B2 rubidium chloride by PBE => cell volume 64.02 Å³, number of atoms in the cell 2, volume per atom 32.01 Å³
β-Ga2Se3 in Cc by B3LYP => cell volume 543.2 Å³, number of atoms in the cell 20